Calculated properties

## BiZnAg (#12), neutral Zn on the Bi site (Zn_Bi), 24-atom cell, from the pure elements
DFT-r2SCAN results
remark: doubtful: it includes the strain energy of another functional's geometry
defect formation energy: 0.2 eV

## GaY₃C (#221)
DFT-HSE06 results
remark: doubtful: it includes the strain energy of another functional's geometry
heat of formation: -0.6 eV per atom

## MoN (#194)
DFT-r2SCAN results
maximum phonon frequency: 615 cm^-1
average phonon wavenumber: 367 cm^-1
Debye temperature from the mean phonon frequency: 704 K
width of the widest forbidden frequency range between phonon bands: 108 cm^-1
energy of zero-point lattice vibrations: 68.2 meV per atom
specific heat capacity at constant volume c_V (T = 298 K): 0.344 J g⁻¹ K⁻¹

## PtZrGe (#62)
DFT-r2SCAN results
4d orbital population per Zr atom (occupied states): 3.1
barycentre of the filled part of the Zr 4d band referenced to the Fermi energy: -2.65 eV
5d orbital population per Pt atom (occupied states): 8.9
barycentre of the filled part of the Pt 5d band referenced to the Fermi energy: -4.17 eV
4s orbital population per Ge atom (occupied states): 1.3
barycentre of the filled part of the Ge 4s band referenced to the Fermi energy: -9.84 eV

## PdCoTi₂ (#123), (100) slab, terminated by half a layer of CoPd, with 2 Ti beneath
DFT-r2SCAN results
mean in-plane tensile surface stress: 1.6 N/m

## Zn₄Pb₃S₃Te₄ (#160), on the lattice of Cd3Zn4S3Te4
DFT-r2SCAN results
mean nearest-neighbour (NN) spacing: 2.542 Å
average distance from the Pb site to its 4 nearest neighbors: 2.864 Å

## Cr₃V₂Ge (#194)
DFT-r2SCAN results
Cr–Cr nearest-neighbor distance: 2.23 Å
Cr–Ge nearest-neighbor distance: 2.44 Å
V–Ge nearest-neighbor distance: 2.76 Å

## Hf5ZrO6 (P-6), +1.5% shear strain between [1-100] and [0001]
DFT-r2SCAN results
lowest zone-center optical phonon frequency (negative if imaginary): 129.7 cm^-1

## PbCoRuO₆ (#149)
DFT-HSE06 results
remark: doubtful
cell volume per atom: 11 Å3/atom

## Al₃Pd₄ (#148)
DFT-r2SCAN results
remark: elastically unstable
elastic stiffness constant C15: 38.2 GPa

## Ni₃P(110)/SnS(100) interface
r2SCAN+rVV10 results
minimum atom–atom distance between film and substrate: 2.33 Å
interfacial dipole energy: 0.87 eV

## Ni₁₅NbGe₄ (#123)
DFT-r2SCAN results
average Bader volume per Nb atom: 11.8 Å^3
average Bader volume per Ni atom: 10.9 Å^3
average Bader volume per Ge atom: 12.5 Å^3

## AgMg₁₁Ca (#12)
DFT-r2SCAN results
heat of formation: -0.1 eV per atom

## Pb₃In₅ (#123)
DFT-r2SCAN results
cell volume per atom: 28 Å3/atom

## HfZr2TiO8 (Pm), +3% biaxial strain in the (001) plane
MACE-MPA-0+D3(BJ) (machine-learned potential) results
cell volume per atom: 21 Å3/atom

## SnGaY₂ (#11), (111) slab
DFT-PBEsol results
work function φ: 3.8 eV